First-principles data

We ran PBEsol on HSE06 bands on electrons in MgAl2O4 spinel (space group Fd-3m) and found that its drift mobility at 300 K is 330 cm²/(V s), its weighted mobility at 300 K is 80 cm²/(V s), its diffusion coefficient at 300 K is 8.5 cm²/s, its momentum relaxation time at 300 K is 74 fs, its acoustic branches share of resistance to nearest 5 percent is 5 and its conductivity mass at 300 K is 0.40 m_e. We ran r2SCAN+rVV10 on SrTa3Se6 (space group P63/mcm) and found that its reflectance (450 nm) is 34 %, its reflectance (550 nm) is 34 %, its reflectance (633 nm) is 33 % and its reflectance (650 nm) is 33 %.